When orthorhombic Y4GeCSb in Cmcm, no. 63 is calculated with DFT (r2SCAN), the permittivity at 633 nm (ε1) is 8.2 and the permittivity at 633 nm (ε2) is 11. When tetragonal Ga5PdIr4 in P4/mmm, no. 123 is calculated with DFT (r2SCAN), the permittivity at 633 nm (ε1) is -0.44 and the permittivity at 633 nm (ε2) is 14. When cubic Mn2NiSe4 in Fd-3m, no. 227 is calculated with DFT (r2SCAN), the permittivity at 633 nm (ε1) is 4.4 and the permittivity at 633 nm (ε2) is 8.7. When ErFe4Al8 in I4/mmm is calculated with DFT (r2SCAN), the permittivity at 633 nm (ε1) is 0.11 and the permittivity at 633 nm (ε2) is 18. We ran DFT (r2SCAN) on tetragonal InIr2Ta2 in P4/mbm, no. 127 and found that its permittivity at 633 nm (ε1) is 10 and its permittivity at 633 nm (ε2) is 27. We ran DFT (r2SCAN) on Zr2GaP in P21/m and found that its permittivity at 633 nm (ε1) is 1.4 and its permittivity at 633 nm (ε2) is 20. When tetragonal RhCuSr2O6 in I4/m, no. 87 is calculated with DFT (r2SCAN), the permittivity at 633 nm (ε1) is -0.85 and the permittivity at 633 nm (ε2) is 10. When Sr2Ag4InGa3 in P-4m2 is calculated with DFT (r2SCAN), the permittivity at 633 nm (ε1) is -14 and the permittivity at 633 nm (ε2) is 12.